formula  symmetry  theory  result  observed
CsRbSeF6  No. 156  r2SCAN shifted to the HSE06 gap  ordinary refractive index at 589 nm 1.66; nc(589 nm) 1.62  -
plutonium chloride PuCl6  No. 148  r2SCAN+rVV10 shifted to the HSE06 gap  ordinary refractive index at 589 nm 2.97; nc(589 nm) 2.91  -
Ba2PF  No. 156  r2SCAN+rVV10 shifted to the HSE06 gap  ordinary refractive index at 589 nm 3.07; nc(589 nm) 2.92  -
TlSb(AsO4)2  No. 147  r2SCAN shifted to the HSE06 gap  ordinary refractive index at 589 nm 1.83; nc(589 nm) 1.89  -
C10H6Cl4CuF2N2  P-1  r2SCAN+rVV10 shifted to the HSE06 gap  refractive index n at 40° from [100] (λ = 589 nm) 1.62; 589 nm refractive index for polarization 47° off the c-axis 1.83; principal refractive index at 589 nm (41° from b) 1.87  -
Sc2O2S  No. 164  r2SCAN shifted to the HSE06 gap  ordinary refractive index at 589 nm 2.45; nc(589 nm) 2.47  -
rubidium calcium titanium bromide RbCaTiBr6  No. 15  r2SCAN+U+rVV10 shifted to the HSE06 gap  589 nm refractive index for polarization 23° off the c-axis 1.79; refractive index n at 24° from [100] (λ = 589 nm) 1.82; refractive index at 589 nm for light polarized along b 1.83  -
C18H16N6  No. 14  r2SCAN+rVV10 shifted to the HSE06 gap  refractive index at 589 nm for light polarized along b 1.81; a-axis refractive index at 589 nm 1.81; n(589 nm, E ⊥ ab) 1.92  -
CaCu2GeSe4  No. 121  r2SCAN shifted to the HSE06 gap  ordinary refractive index at 589 nm 3.21; nc(589 nm) 3.16  -
Tl2(SH)Cl  P21/m  r2SCAN+rVV10 shifted to the HSE06 gap  589 nm refractive index for polarization 25° off the c-axis 2.46; refractive index n at 47° from [100] (λ = 589 nm) 2.62; refractive index at 589 nm for light polarized along b 2.78  -
silver iodide AgI  No. 186  r2SCAN shifted to the HSE06 gap with spin–orbit coupling  ordinary refractive index at 589 nm 2.34; nc(589 nm) 2.54  AgI (iodyrite, P63mc): refractive index = 2.21 (single crystal, at 589 nm, in the basal plane); AgI (phase not stated): refractive index = 2.22 (along c)
calcium chromium fluoride CaCrF5  No. 15  r2SCAN+U shifted to the HSE06 gap  nc(589 nm) 1.46; refractive index at 589 nm for light polarized along b 1.48; index of refraction for 589 nm light polarized perpendicular to the bc-plane 1.50  -
Mn2ZrF8·6H2O  No. 15  r2SCAN+U+rVV10 shifted to the HSE06 gap  589 nm refractive index for polarization 8° off the c-axis 1.51; refractive index at 589 nm for light polarized along b 1.51; refractive index (589 nm, nearly ⊥ bc plane) 1.52  -
Mg3TeO6  R3  r2SCAN shifted to the HSE06 gap  ordinary refractive index at 589 nm 1.80; nc(589 nm) 1.79  -
C16H16ClMnN2O3  No. 4  r2SCAN+rVV10 shifted to the HSE06 gap  refractive index n at 20° from [100] (λ = 589 nm) 1.66; refractive index at 589 nm for light polarized along b 1.91; 589 nm refractive index for polarization 34° off the c-axis 2.10  -
thallium mercury uranium chloride Tl2HgUCl6  No. 1  r2SCAN+U shifted to the HSE06 gap  refractive index n at 21° from [100] (λ = 589 nm) 1.82; principal refractive index at 589 nm (10° from b) 1.84; refractive index at 589 nm nearly normal to the ab plane 1.87  -